DFT results

- cubic V6RhAu (Pm-3, No. 200): DFT (r2SCAN) average Bader volume per V atom 11.3 Å^3, average Bader volume per Rh atom 20.9 Å^3, average Bader volume per Au atom 22.2 Å^3
- monoclinic Sc6SiAs2Se3 (C2/m, No. 12): DFT (r2SCAN) average Bader volume per Sc atom 11.3 Å^3, average Bader volume per Si atom 29.9 Å^3, average Bader volume per As atom 29.8 Å^3, average Bader volume per Se atom 29.8 Å^3
- trigonal HfZrBiSb (P-3m1, No. 164): r²SCAN+rVV10 average Bader volume per Hf atom 16.5 Å^3, average Bader volume per Zr atom 16.6 Å^3, average Bader volume per Bi atom 34.9 Å^3, average Bader volume per Sb atom 32.5 Å^3
- tetragonal TiMn2C (P4/nmm, No. 129): DFT (r2SCAN) average Bader volume per Ti atom 8.4 Å^3, average Bader volume per Mn atom 13.7 Å^3, average Bader volume per C atom 12.4 Å^3
- tetragonal V5Mo2Rh (I4/mmm, No. 139): DFT (r2SCAN) average Bader volume per V atom 11.1 Å^3, average Bader volume per Mo atom 17.7 Å^3, average Bader volume per Rh atom 19.4 Å^3
- Ca6CuAg2 (Immm): DFT (r2SCAN) average Bader volume per Ca atom 21.0 Å^3, average Bader volume per Cu atom 53.5 Å^3, average Bader volume per Ag atom 47.9 Å^3
- LaTa2O5N (P1): DFT (r2SCAN) average Bader volume per La atom 18.0 Å^3, average Bader volume per Ta atom 9.4 Å^3, average Bader volume per O atom 13.2 Å^3, average Bader volume per N atom 15.1 Å^3
- ikunolite (Bi4S3): r²SCAN+rVV10 average Bader volume per Bi atom 28.9 Å^3, average Bader volume per S atom 28.0 Å^3
- tetragonal Ba2Au4Ga3Si (P-4m2, No. 115): DFT (r2SCAN) average Bader volume per Ba atom 25.2 Å^3, average Bader volume per Au atom 26.4 Å^3, average Bader volume per Ga atom 17.1 Å^3, average Bader volume per Si atom 18.2 Å^3
- tetragonal BaMn2Sb2 (I4/mmm, No. 139): r²SCAN+rVV10 average Bader volume per Ba atom 29.0 Å^3, average Bader volume per Mn atom 16.1 Å^3, average Bader volume per Sb atom 38.4 Å^3
- rhombohedral Sc4PtCu3 (R-3m, No. 166): DFT (r2SCAN) average Bader volume per Sc atom 11.1 Å^3, average Bader volume per Pt atom 29.0 Å^3, average Bader volume per Cu atom 21.2 Å^3
- cubic K2URuO6 (Fm-3m, No. 225): DFT (r2SCAN) average Bader volume per K atom 16.3 Å^3, average Bader volume per U atom 14.1 Å^3, average Bader volume per Ru atom 10.6 Å^3, average Bader volume per O atom 13.0 Å^3
- orthorhombic Nb6Si5 (Ibam, No. 72): DFT (r2SCAN) average Bader volume per Nb atom 14.6 Å^3, average Bader volume per Si atom 17.1 Å^3
- monoclinic Mn3Al4Cr2O12 (C2/m, No. 12): r²SCAN+U average Bader volume per Mn atom 11.5 Å^3, average Bader volume per Al atom 3.2 Å^3, average Bader volume per Cr atom 7.8 Å^3, average Bader volume per O atom 12.5 Å^3
- orthorhombic La3PdAg2 (Cmmm, No. 65): DFT (r2SCAN) average Bader volume per La atom 24.0 Å^3, average Bader volume per Pd atom 29.1 Å^3, average Bader volume per Ag atom 29.1 Å^3
- La8NiAg2 (C2/m): DFT (r2SCAN) average Bader volume per La atom 29.8 Å^3, average Bader volume per Ni atom 28.6 Å^3, average Bader volume per Ag atom 33.7 Å^3